DFT results

According to HSE06 hybrid DFT, C4H3KO4 (Pbcm, no. 57) has a calculated bandgap energy of 4.72 eV.
According to DFT (PBEsol), Li2AgBiBr6 (R3, no. 146) (+1% biaxial strain in the (0001) plane) has a static dielectric constant κ of 14.4.
According to r2SCAN meta-GGA, Am2Ge (P-62m, no. 189) has a cell volume per atom of 27.3 Å^3/atom.
According to LAK, V2MoSe8 (Cmm2, no. 35) has a N(E) within ~0.4 eV of EF of 0.364 states/eV per atom.
At the evGW@r²SCAN level, C2N2O3 (Pnma, no. 62) shows a calculated bandgap energy of 7.70 eV.
According to DFT-LDA, a neutral I-site vacancy (site 3 of 4) in ZrI4 (C2/c, no. 15) (40-atom cell) has a total spin moment per cell of 0.999 Bohr magnetons and a max. atomic spin moment ms of 0.360 Bohr magnetons.
At the r²SCAN+DMFT at 600 K with J = 1 eV, paramagnetic level, Cr2Th3N6 (I4/mmm) (j: 1.0, double counting: following, bands: r2scan, kelvin: 600) shows a charge gap of the paramagnetic DMFT solution of 0.0 eV, a DMFT long-time local moment along one axis in the paramagnetic state, maximum over sites of 2.48 Bohr magnetons and a largest DMFT instantaneous local moment m_inst along the spin quantisation axis of 2.875 Bohr magnetons.
At the r²SCAN with HSE06 band edges level, a Zn-site vacancy in ZnAs2 (P43212, no. 96) (remark: further charges may be stable) shows a no. of unpaired e⁻ (charge -1) of 1 and a no. of unpaired e⁻ (charge -2) of 0.00.
According to DFT (PBEsol), Ti6Zn4AlCd (C2/m, no. 12) has an E_f of -0.20 eV/atom.
According to r2SCAN meta-GGA, Ni2B (C2/m) has a L* (CIELAB colour) of 80, an a* (CIELAB colour) of 1, a b* (CIELAB color) of 4 and a CIELAB chroma of 4.
At the r2SCAN meta-GGA level, ScCu5Ga7 (Imm2) shows a stiffness coefficient c44 of 61.8 GPa, a stiffness coefficient c55 of 64.6 GPa and a stiffness coefficient c66 of 49.5 GPa.
At the r2SCAN meta-GGA level, La2Au3Zn4Ge (P-4m2, no. 115) shows a PDOS(EF) of lanthanum 5d orbitals per eV per atom of La of 1.37, a PDOS(EF) of lanthanum 4f orbitals per eV per atom of La of 0.15, a PDOS(EF) of gold 5d orbitals per eV per atom of Au of 0.075, a PDOS(EF) of zinc 3d orbitals per eV per atom of Zn of 0.011, a PDOS(EF) of germanium 4s orbitals per eV per atom of Ge of 0.035 and a PDOS(EF) of germanium 4p orbitals per eV per atom of Ge of 0.33.
According to r2SCAN meta-GGA, MgHf (R-3m, no. 166) has an ε″ (interband, 3 eV) of 13 and an ε″ (interband, 5 eV) of 5.3.
According to HSE06 + spin-orbit coupling, orthorhombic SiP has a 900 K thermoelectric power (TEP) without doping of -631 μV/K.
According to r²SCAN+rVV10, an orthorhombic V2MoO8(010)/hexagonal tungsten disulfide (0001) stack has a separation work of 0.31 J m-2, a minimum atom–atom distance between film and substrate of 2.92 Å and an interface dipole barrier of 1.72 eV.
According to r2SCAN meta-GGA, UCoP2 (P4/nmm, no. 129) has a free-carrier plasma energy without interband screening of 3.27 eV, a lowest principal unscreened plasma frequency of 1.30 eV, a ħω of the lowest plasmon of 18.19 eV, a total solar absorptance of an opaque surface of 46 %, a T_vis of a 10 nm film of 24 % and a spectral extent of optical hyperbolicity of 0.00 eV.